First-principles data

AuCu2NaCl8 (P2/m) was studied in r2SCAN+rVV10, where its calculated band gap equals 1.2 eV.
Within G0W0 with spin-orbit coupling, Mg4Zn2As2Te3 (P63/mmc) is found to have a calculated band gap of 1.5 eV.